r2SCAN+rVV10 run on Sc2WTe5 (P6_3/mmc) finished: unit-cell volume = 443.8 Å³, number of atoms in the cell = 16, volume per atom = 27.74 Å³
SOGGA run on Ge2Sn5C (Pmm2) finished: unit-cell volume = 206.3 Å³, number of atoms in the cell = 8
DFT-r2SCAN run on CoMn (R-3m) finished: unit-cell volume (hexagonal axes, 12 atoms) = 122.0 Å³, volume per atom = 10.16 Å³
vdW-DF3-opt1 run on Sr2TlInCl2Br4 (Pm) finished: unit-cell volume (Z = 1) = 325.9 Å³
PET-MAD-S 1.6 (machine-learned potential) run on RhAl3 (Cmcm) finished: unit-cell volume = 243.4 Å³, number of formula units Z = 4
DFT-PBE run on ZnGeN2 (R3m) finished: unit-cell volume (hexagonal axes) = 145.6 Å³, number of formula units Z = 3
r2SCAN+U run on Cd3Ni2F12 (R3) finished: unit-cell volume (hexagonal axes, Z = 3) = 679.8 Å³, volume per atom = 13.33 Å³
r2SCAN+rVV10 run on Ca2Au2Bi (Cmmm) finished: unit-cell volume (Z = 2) = 248.2 Å³